SrZn3Ti4O12 (space group Im-3, #204) | r2SCAN | field gradient's asymmetry (Ti) 0.00 | quadrupole coupling size (Ti) 0.073 MHz | highest NQR line (Ti) 0.016 MHz | field gradient Vzz (O) -2.48 ×10²¹ V/m² | field gradient's asymmetry (O) 0.54 | quadrupole coupling size (O) 1.54 MHz
Ca3La3Pd4 (space group Amm2, #38) | r2SCAN | interband ε2 (3 eV) 8.9 | interband ε2 (5 eV) 6.2
K3As (space group P63/mmc, #194) | r2SCAN+rVV10 | shear modulus 8.0 GPa | Young's modulus 20.4 GPa | Poisson ratio 0.28 | density 2.19 g/cm³ | hydrostatic bulk modulus 15.5 GPa | universal anisotropy index 0.74 [observed: density 2.14 g/cm³ (hexagonal, calculated from crystal structure)]
BaSeP2O8 (space group C2/m, #12) | PBEsol | volume 14 Å³/atom
ordered BaGa0.5Al0.5 (space group R3m, #160), +4.5% biaxial strain in the (0001) plane | HSE06 | energy relative to the unstrained cell 32.56 meV/atom | mean in-plane stress, positive in tension 2.557 GPa
Cu2(SeO3)2·H2O (space group P21/c, #14) | r2SCAN+U | electrons per atom (filled shells, Cu 3d) 9.2 | band centre from the valence band top (filled shells, Cu 3d) -3.18 eV | electrons per atom (filled shells, H 1s) 0.4 | band centre from the valence band top (filled shells, H 1s) -7.48 eV | electrons per atom (filled shells, Se 4p) 2.1 | band centre from the valence band top (filled shells, Se 4p) -4.80 eV
Ti3Rh4Zn (space group R-3m, #166) | r2SCAN | electrons per atom (filled shells, Ti 3d) 2.8 | band centre from the Fermi level (filled shells, Ti 3d) -3.11 eV | electrons per atom (filled shells, Rh 4d) 8.4 | band centre from the Fermi level (filled shells, Rh 4d) -3.56 eV | electrons per atom (filled shells, Zn 3d) 10 | band centre from the Fermi level (filled shells, Zn 3d) -7.59 eV
Cs2NaLiTe2 (space group Ibam, #72) | r2SCAN+rVV10 | energy above hull 6 meV/atom | cohesive energy 2.80 eV/atom | density 4.12 g/cm³ | formation energy with spin-orbit coupling -1.245 eV/atom
RhPtZnIn (space group Pmmm) | r2SCAN | elastic constant (C44) 87.7 GPa | elastic constant (C55) 87.0 GPa | elastic constant (C66) 93.6 GPa
Lu5Si3B (space group P63/mcm) | r2SCAN | mean Bader charge (Lu) 1.51 e | mean Bader charge (Si) -1.94 e | mean Bader charge (B) -1.74 e
PdCuIn4 (space group I422) | r2SCAN | interband ε2 (3 eV) 12 | interband ε2 (5 eV) 4.3
Zn2Sc3InO8 (space group R-3m, #166) | WC | calculated band gap 2.9 eV